First-principles data

PBE gives Ir (iridium) a unit-cell volume of 57.78 Å³ and a number of atoms in the cell of 4. r2SCAN+U gives Mg₂MnWO₆ (space group R3) a unit-cell volume (hexagonal axes, 30 atoms) of 324.3 Å³. PET-OMat-S (machine-learned potential) gives YAg₂Ga₂ (space group I4/mmm) a unit-cell volume of 200.2 Å³ and a number of formula units Z of 2. r2SCAN predicts that Sr₃Pd₄Si₄ (space group Immm) has a unit-cell volume of 460.9 Å³ and a number of formula units Z of 2. PBEsol gives V₂Re₇ (space group P3̄m1) a unit-cell volume (9 atoms) of 128.1 Å³. PBEsol predicts that RuCuAl2 (space group P4/mmm) has a unit-cell volume (4 atoms) of 52.20 Å³. MACE-MPA-0 (machine-learned potential) gives GeSb₂Te₄ (GST124) (space group I4̄m2) a unit-cell volume (14 atoms) of 449.2 Å³. r2SCAN gives Cu₆GaAl (space group Pmm2) a unit-cell volume of 96.72 Å³ and a number of formula units Z of 1.